RbYTe2 [P63/mmc]
functional: Boltzmann equation in r2SCAN+rVV10
Wigner coherence term as a fraction of the total lattice thermal conductivity at 300 K (r2SCAN, Boltzmann transport): 3.28 %
anisotropy factor κ_lat(max)/κ_lat(min) at T = 300 K from the BTE with the r2SCAN meta-GGA: 1.57
lattice thermal conductivity along the least conductive direction at 300 K (BTE, r2SCAN): 1.97 W/(m·K)
average phonon broadening relative to mode frequency at 300 K from the BTE with the r2SCAN functional: 1.38 %
direction-averaged lattice contribution to the thermal conductivity at 300 K from Boltzmann transport theory at the r2SCAN level: 2.73 W/(m·K)

Be2MgTe3 [Cc, monoclinic]
functional: Boltzmann equation in r2SCAN
Wigner coherence term as a fraction of the total lattice thermal conductivity at 300 K (r2SCAN, Boltzmann transport): 0.78 %
anisotropy factor κ_lat(max)/κ_lat(min) at T = 300 K from the BTE with the r2SCAN meta-GGA: 1.08
smallest principal value of the lattice thermal conductivity tensor at 300 K calculated with the r²SCAN functional: 14.9 W/(m·K)
average phonon broadening relative to mode frequency at 300 K from the BTE with the r2SCAN functional: 0.57 %
direction-averaged lattice contribution to the thermal conductivity at 300 K from Boltzmann transport theory at the r2SCAN level: 15.50 W/(m·K)

Zn2CdTe3 [Cc, monoclinic]
functional: Boltzmann equation in r2SCAN
Wigner coherence term as a fraction of the total lattice thermal conductivity at 300 K (r2SCAN, Boltzmann transport): 1.99 %
anisotropy factor κ_lat(max)/κ_lat(min) at T = 300 K from the BTE with the r2SCAN meta-GGA: 1.14
lattice thermal conductivity along the least conductive direction at 300 K (BTE, r2SCAN): 5.60 W/(m·K)
r2SCAN average phonon linewidth-to-frequency ratio at 300 K: 1.2 %
mean phonon thermal conductivity at 300 K calculated with the r2SCAN functional: 6.01 W/(m·K)